DFT results

La2RuAgC (P4/mmm), Mg substituting for Ag, 1 in 6 by r2SCAN+SOC -> substitution energy 0.44 eV
Pd5AuAs (P4/mmm), Pt substituting for Pd (11-fold site), 1 in 20 by r2SCAN+SOC (remark: doubtful: it includes the strain energy of another functional's geometry) -> substitution energy 0.26 eV
TiCo₂Ni₃Al₄ (P4mm, No. 99), lead-for-aluminum substitution (Pb_{Al}) (site 3 of 4), sublattice concentration 1/16 by r2SCAN+rVV10+SOC (remark: doubtful: it includes the strain energy of another functional's geometry) -> substitution energy 3.13 eV
SrLaCu₂As₂ (P3̄m1, No. 164), scandium-for-strontium substitution (Sc_{Sr}), sublattice concentration 1/4 by PBEsol -> substitution energy 0.92 eV
Ca2Rh3Ni (R-3m), Pt substituting for Ni, 1 in 4 by BEEF-vdW (remark: doubtful: it includes the strain energy of another functional's geometry) -> substitution energy -1.04 eV
TiTaMoRh (F-43m), Fe substituting for Mo, 1 in 8 by PET-OMat-S (machine-learned potential) -> substitution energy 0.27 eV
CsCl-type CsAu (Pm-3m), Cu substituting for Au, 1 in 16 by PBEsol (remark: doubtful) -> substitution energy 1.51 eV
Y4SnN2S (P-6m2), Se substituting for S, 1 in 4 by BLYP (remark: doubtful: it includes the strain energy of another functional's geometry) -> substitution energy 0.66 eV
ordered Hf₀.₅Zr₀.₂₅Ti₀.₂₅N (P4/mmm, No. 123), boron-for-nitrogen substitution (B_{N}) (next to 4 Hf and 2 Zr), sublattice concentration 1/16 by r2SCAN -> substitution energy 2.44 eV
Nb₂WCN₂ (P6̄m2, No. 187), phosphorus-for-nitrogen substitution (P_{N}), sublattice concentration 1/8 by r2SCAN -> substitution energy 2.12 eV
RbBr₂Cl (P1̄, No. 2), selenium-for-bromine substitution (Se_{Br}) (4-fold site), sublattice concentration 1/12 by HSE06 (remark: doubtful: it includes the strain energy of another functional's geometry) -> substitution energy 1.01 eV
MgVO3 (Cmcm), Se substituting for Mg, 1 in 8 by PBEsol -> substitution energy 4.89 eV
cinnabar-type CdTe, calcium-for-cadmium substitution (Ca_{Cd}), sublattice concentration 1/12 by SevenNet-0 (machine-learned potential) -> substitution energy -2.23 eV
Hf₆NiTe₂ (P31m, No. 157), bromine-for-tellurium substitution (Br_{Te}), sublattice concentration 1/6 by HSE06 -> substitution energy 2.16 eV
Ca₂AgAl₇ (P4̄m2, No. 115), lithium-for-silver substitution (Li_{Ag}), sublattice concentration 1/4 by SOGGA (remark: doubtful: it includes the strain energy of another functional's geometry) -> substitution energy 0.40 eV
ordered HfTa₀.₅Nb₀.₅C₂ (I4/mmm, No. 139), silicon-for-carbon substitution (Si_{C}) (next to 4 Hf, 1 Nb and 1 Ta), sublattice concentration 1/16 by r2SCAN -> substitution energy 4.05 eV